{"compound": "Cu2Ca2AsP", "space_group": "P-6m2, hexagonal", "method": "r2SCAN", "shear modulus G [GPa]": 52.6, "Young modulus [GPa]": 128, "negative ratio of transverse to axial strain": 0.22, "density ρ [g cm⁻³]": 4.54, "modulus of hydrostatic compression [GPa]": 71.6, "Ranganathan–Ostoja-Starzewski anisotropy index": 0.48}
{"compound": "ZnEu2BaO5", "space_group": "Pnma, orthorhombic", "system": "at T = 300 K", "method": "r2SCAN", "50% thermal conductivity accumulation frequency [cm⁻¹]": 48, "90% thermal conductivity accumulation frequency [cm⁻¹]": 177}
{"compound": "Re(0001)/zircon-structured HfSiO4(101) interface", "method": "r2SCAN+rVV10", "remark": "this method failed a lab check: a work of adhesion's change between two substrates", "ideal work of separation (W_sep) [J/m2]": 1.29, "W_ad (capped at 2γ_metal) [J/m2]": 1.29, "equilibrium wetting angle θ_eq [deg]": 127}
{"compound": "Fe3CrO8", "space_group": "Cmmm", "method": "r2SCAN", "density ρ [g cm⁻³]": 5.01, "energy relative to competing phases [meV/atom]": 78, "cohesive energy per atom [eV atom⁻¹]": 4.90, "density of states at the Fermi energy [per eV per atom]": 0.32}
{"compound": "Cs2Na2ZrTe4", "space_group": "C222", "method": "r2SCAN+rVV10", "average Bader volume of Cs [Å³]": 44.5, "average Bader volume of Na [Å³]": 10.5, "average Bader volume of Zr [Å³]": 18.0, "average Bader volume of Te [Å³]": 62.1}
{"compound": "Cd4Te3Se", "space_group": "Pmm2", "system": "F on Se's site", "method": "r2SCAN+rVV10 with HSE06 band edges", "zero-phonon line energy E_ZPL for capture of a hole by the defect with charge -1 [eV]": 0.83, "structural relaxation energy after a defect of charge -1 captures a hole [eV]": 0.37, "mean phonon energy of the q → q + 1 hole-capture transition with q = -1 [meV]": 15, "lower bound to the Huang-Rhys S factor for hole capture at a centre in charge state -1": 24.9, "classical barrier height E_b for nonradiative h⁺ capture at q = -1 [eV]": 0.14, "vertical emission energy for radiative hole capture by the -1 state [eV]": 0.46}
{"compound": "SmSbS", "space_group": "P4/nmm", "system": "(111) surface", "method": "r2SCAN", "γ_surf [J/m2]": 0.59}
{"compound": "ZnSe/Ge heterojunction, pseudomorphic on ZnS0.625Te0.375(110)", "method": "HSE06 with spin–orbit coupling", "valence-band edge of ZnSe above that of Ge [eV]": -1.561, "theoretical E_g(ZnSe) [eV]": 2.329, "theoretical E_g(Ge) [eV]": 0.698, "experiment": "the interface of Ge with ZnSe: valence band offset 1.52 eV (in size)"}
{"compound": "NiCaN", "space_group": "P42/mmc, tetragonal", "method": "a learned potential, quasi-harmonic to first order, on a structure that the potential relaxed and DFT didn't", "thermal expansion coefficient along the c axis at 300 K from a machine-learned potential [×10⁻⁶ K⁻¹]": 14.1}
{"compound": "W5V4Ti", "space_group": "P4/mmm, tetragonal", "method": "r2SCAN", "N(E_F) [per eV per atom]": 1.01}
{"compound": "Fe3Se4S2", "space_group": "Pm", "method": "r2SCAN", "ratio of bulk to shear moduli (K/G)": 1.22, "longitudinal wave velocity [km s⁻¹]": 6.52, "S-wave velocity V_S [km s⁻¹]": 4.07, "average sound velocity [km s⁻¹]": 4.49, "Debye temperature T_D [K]": 536, "amorphous limit of the lattice thermal conductivity [W m⁻¹ K⁻¹]": 1.3}
{"compound": "Sn6Au3Ni", "space_group": "P21/c, monoclinic", "method": "r2SCAN", "shortest Ni–Sn distance [Å]": 2.57, "shortest Au–Sn distance [Å]": 2.75}